r²SCAN+rVV10 predicts that Ba2ThP2 (P-3m1) has a magnetic moment per formula unit of 0.00 μB.
DFT-PBEsol predicts that Co2Mn3O8 (P63mc) (remark: not the ground state) has a magnetic moment of 11.00 μB per formula unit.
DFT-r2SCAN gives Y8Pt7As5 (P4/mmm) a magnetic moment of 0.00 μB/formula unit.
rev-vdW-DF2 predicts that FePd<sub>2</sub>Cu (P4/mmm) (remark: other calculations of this phase find no net moment) has a total magnetic moment of 3.46 μB/formula unit.
DFT-r2SCAN gives Ga2AsS (P4/mmm) a total magnetic moment of 0.00 μB/formula unit.
TM predicts that Fe<sub>3</sub>Ni<sub>3</sub>Zn<sub>2</sub>C<sub>2</sub> (Fmmm) (remark: another spin order may be lower) has a total spin moment per formula unit of 4.38 μB.
r²SCAN+U gives Co<sub>2</sub>P<sub>2</sub>O<sub>7</sub> (P2<sub>1</sub>/c) a total spin moment of 0.00 μB/formula unit.
revPBE gives Ag<sub>2</sub>MnSi (Fm-3m) (remark: another spin order may be lower) a net moment of 4.24 μB per formula unit.
SOGGA predicts that Co<sub>4</sub>Pd<sub>5</sub> (I4/mmm) has a total magnetic moment of 8.80 μB per formula unit.
r²SCAN+rVV10 gives LaCuTc<sub>2</sub>O<sub>6</sub> (R32) a magnetic moment per formula unit of 0.00 μB.
DFT-PBE predicts that RbZn<sub>4</sub>As<sub>3</sub> (R-3m) has a net moment of 0.00 μB per formula unit.
rVV10+SOC predicts that FePt4 (C2/m) (remark: another spin order may be lower) has a total spin moment of 3.45 μB/formula unit.
r²SCAN+U predicts that CoFeAu<sub>2</sub>O<sub>4</sub> (P2/m) has a magnetic moment per formula unit of 0.00 μB.
r²SCAN+rVV10 predicts that AgAu<sub>2</sub>TaTe<sub>4</sub> (P3m1) has a total spin moment per formula unit of 0.00 μB.
DFT-r2SCAN gives Ru2Co3PtAl6 (P4/mmm) (remark: another spin order may be lower) a magnetic moment of 0.72 μB/formula unit.
DFT-r2SCAN predicts that Ba<sub>3</sub>SrGa<sub>3</sub>Al<sub>3</sub>O<sub>12</sub>Te (P1) has a magnetic moment of 0.00 μB per formula unit.